First-principles data

We ran r2SCAN+U on Mn3Fe2Sn(PO4)6 (P1) and found that its nearest neighbours (P–O) is 1.48 Å, its nearest neighbours (Mn–O) is 1.85 Å, its nearest neighbours (Sn–O) is 1.99 Å and its nearest neighbours (Fe–O) is 2.04 Å.
We ran r2SCAN on ScZrRuCu (P4mm) and found that its nearest neighbours (Zr–Ru) is 2.76 Å and its nearest neighbours (Sc–Cu) is 2.82 Å.
We ran r2SCAN on ScMn2Pd5 (I4/mmm) and found that its nearest neighbours (Mn–Pd) is 2.68 Å, its nearest neighbours (Pd–Pd) is 2.83 Å and its nearest neighbours (Sc–Pd) is 2.83 Å.
We ran r2SCAN+rVV10 on NbVS5 (P21/m) and found that its nearest neighbours (S–S) is 2.05 Å, its nearest neighbours (V–S) is 2.28 Å and its nearest neighbours (Nb–S) is 2.50 Å.
We ran r2SCAN+U+rVV10 on FeSn2F6 (P-1) and found that its nearest neighbours (Fe–F) is 2.02 Å and its nearest neighbours (Sn–F) is 2.21 Å.
When CuV3O8 (Cm) is calculated with r2SCAN, the nearest neighbours (V–O) is 1.61 Å and the nearest neighbours (Cu–O) is 1.90 Å.
When Nb3Se4 (P63/m) is calculated with r2SCAN, the nearest neighbours (Nb–Se) is 2.59 Å.
When VOF3 (P212121) is calculated with r2SCAN+rVV10, the nearest neighbours (V–O) is 1.60 Å and the nearest neighbours (V–F) is 1.71 Å.
We ran r2SCAN on Ta2Nb6Mo (P-1) and found that its nearest neighbours (Nb–Mo) is 2.76 Å, its nearest neighbours (Nb–Nb) is 2.78 Å and its nearest neighbours (Ta–Nb) is 2.83 Å.
We ran r2SCAN on Ni3AsP (P21/c) and found that its nearest neighbours (Ni–P) is 2.16 Å and its nearest neighbours (Ni–As) is 2.36 Å.
We ran r2SCAN+U on BiNiSbO6 (P42nm) and found that its nearest neighbours (Sb–O) is 1.98 Å, its nearest neighbours (Ni–O) is 2.05 Å and its nearest neighbours (Bi–O) is 2.10 Å.
When BaCaAu4Sn2 (R-3m) is calculated with r2SCAN, the nearest neighbours (Ca–Au) is 2.89 Å, the nearest neighbours (Au–Sn) is 2.94 Å and the nearest neighbours (Ba–Au) is 3.38 Å.
When Ba2SrBiO6 (P21/c) is calculated with r2SCAN, the nearest neighbours (Bi–O) is 2.10 Å, the nearest neighbours (Sr–O) is 2.43 Å and the nearest neighbours (Ba–O) is 2.69 Å.
We ran r2SCAN on Sc6Rh5Al7 (P63/mcm) and found that its nearest neighbours (Rh–Al) is 2.54 Å and its nearest neighbours (Sc–Rh) is 2.89 Å.
When BaMgIn3 (I-4m2) is calculated with r2SCAN, the nearest neighbours (In–In) is 2.88 Å, the nearest neighbours (Mg–In) is 2.97 Å and the nearest neighbours (Ba–In) is 3.71 Å.
When Fe6NiGa2 (Immm) is calculated with r2SCAN, the nearest neighbours (Fe–Fe) is 2.43 Å, the nearest neighbours (Fe–Ni) is 2.50 Å and the nearest neighbours (Fe–Ga) is 2.55 Å.
When KNiIO6 (P312) is calculated with r2SCAN, the nearest neighbours (Ni–O) is 1.87 Å, the nearest neighbours (I–O) is 1.89 Å and the nearest neighbours (K–O) is 2.72 Å.
When La4AsP2S (Imma) is calculated with r2SCAN+rVV10, the nearest neighbours (La–P) is 2.99 Å, the nearest neighbours (La–S) is 3.03 Å and the nearest neighbours (La–As) is 3.04 Å.
We ran r2SCAN on NaLiAs2S4 (P1) and found that its nearest neighbours (As–S) is 2.18 Å, its nearest neighbours (Li–S) is 2.68 Å and its nearest neighbours (Na–S) is 2.78 Å.
We ran r2SCAN+U on orthorhombic LuFeO3 (Pnma) and found that its nearest neighbours (Fe–O) is 2.00 Å and its nearest neighbours (Lu–O) is 2.17 Å.
We ran r2SCAN+rVV10 on C14H7N4O12Rb (P-1) and found that its nearest neighbours (C–H) is 1.08 Å, its nearest neighbours (O–H) is 1.09 Å, its nearest neighbours (C–O) is 1.22 Å, its nearest neighbours (O–N) is 1.22 Å, its nearest neighbours (C–C) is 1.38 Å and its nearest neighbours (Rb–O) is 2.75 Å.
We ran r2SCAN on Mg4IrPdSi2 (P-6m2) and found that its nearest neighbours (Ir–Si) is 2.44 Å, its nearest neighbours (Pd–Si) is 2.44 Å, its nearest neighbours (Mg–Mg) is 2.80 Å and its nearest neighbours (Mg–Pd) is 2.84 Å.
When CdRhNpO6 (P-31c) is calculated with r2SCAN, the nearest neighbours (Rh–O) is 2.00 Å, the nearest neighbours (Np–O) is 2.07 Å and the nearest neighbours (Cd–O) is 2.30 Å.
We ran r2SCAN+rVV10 on Cs2NbIBr5 (I4mm) and found that its nearest neighbours (Nb–Br) is 2.58 Å, its nearest neighbours (Nb–I) is 2.82 Å and its nearest neighbours (Cs–I) is 3.83 Å.
We ran r2SCAN on La2Pt3P (Fmmm) and found that its nearest neighbours (Pt–P) is 2.36 Å and its nearest neighbours (La–Pt) is 3.17 Å.
When YPdP (Pnma) is calculated with r2SCAN, the nearest neighbours (Pd–P) is 2.55 Å and the nearest neighbours (Y–P) is 2.85 Å.
When Ba2Fe(BO3)2 (P-1) is calculated with r2SCAN+U, the nearest neighbours (B–O) is 1.38 Å, the nearest neighbours (Fe–O) is 2.05 Å and the nearest neighbours (Ba–O) is 2.72 Å.
When Cu3Au2Be2 (C2/m) is calculated with r2SCAN, the nearest neighbours (Cu–Be) is 2.32 Å and the nearest neighbours (Au–Be) is 2.42 Å.
We ran r2SCAN+rVV10 on C2H6AlCl3Te (Pbcm) and found that its nearest neighbours (C–H) is 1.09 Å, its nearest neighbours (Al–Cl) is 2.13 Å and its nearest neighbours (C–Te) is 2.14 Å.
When CuP2 (Pna21) is calculated with r2SCAN, the nearest neighbours (P–P) is 2.18 Å and the nearest neighbours (Cu–P) is 2.25 Å.
When Cs2PS4 (P21/m) is calculated with r2SCAN+rVV10, the nearest neighbours (P–S) is 1.99 Å and the nearest neighbours (Cs–S) is 3.37 Å.
We ran r2SCAN on ordered Zr0.5Ti0.5 (Pnma) and found that its nearest neighbours (Zr–Ti) is 2.98 Å.